Computed values

r2SCAN predicts that Co$_2$WNb [P$\bar{3}$] (remark: the magnetic order is undecided) has a site magnetic moment (max.) of 1.99 μB, a μ_0M_s of 0.75 T, an absolute DOS spin polarization at E$_F$ of 25 % and a magnetic energy difference ΔE = E$_{other}$ − E$_{FM}$ (lowest-energy other order) of 0.0 meV per magnetic atom. r2SCAN predicts that ZnRh$_2$Co [P4/mmm] has a site magnetic moment (max.) of 2.46 μB, a μ_0M_s of 0.86 T and a magnetic energy difference ΔE = E$_{other}$ − E$_{FM}$ (lowest-energy other order) of 65 meV per magnetic atom. r2SCAN predicts that Fe2CoPt [P4/mmm] (remark: the magnetic order is undecided) has a site magnetic moment (max.) of 3.19 μB, a μ_0M_s of 0.00 T, an absolute DOS spin polarization at E$_F$ of 0.00 % and a magnetic energy difference ΔE = E$_{other}$ − E$_{FM}$ (lowest-energy other order) of -5 meV per magnetic atom. r2SCAN gives NiSc$_2$Si$_2$ [C2/m] a site magnetic moment (max.) of 0.23 μB, a μ_0M_s of 0.09 T, an absolute DOS spin polarization at E$_F$ of 28 % and a magnetic energy difference ΔE = E$_{other}$ − E$_{FM}$ (lowest-energy other order) of 7 meV per magnetic atom. r2SCAN gives Tc$_4$Mo$_4$Ba$_7$O$_{24}$ [P$\bar{4}$3m] a site magnetic moment (max.) of 1.30 μB, a μ_0M_s of 0.14 T, an absolute DOS spin polarization at E$_F$ of 100 % and a magnetic energy difference ΔE = E$_{other}$ − E$_{FM}$ (lowest-energy other order) of 41 meV per magnetic atom. r2SCAN+rVV10 gives NbInBiTe$_5$ [P1] a site magnetic moment (max.) of 0.50 μB and a μ_0M_s of 0.00 T. r2SCAN predicts that orthorhombic Al2FeU [Cmcm] has a site magnetic moment (max.) of 1.32 μB, a μ_0M_s of 0.32 T, an absolute DOS spin polarization at E$_F$ of 49 % and a magnetic energy difference ΔE = E$_{other}$ − E$_{FM}$ (lowest-energy other order) of 36 meV per magnetic atom. r2SCAN gives RuBi$_{14}$O$_{24}$ [I$\bar{4}$] (remark: the magnetic order is undecided) a site magnetic moment (max.) of 0.77 μB, a μ_0M_s of 0.03 T and a magnetic energy difference ΔE = E$_{other}$ − E$_{FM}$ (lowest-energy other order) of 0.0 meV per magnetic atom.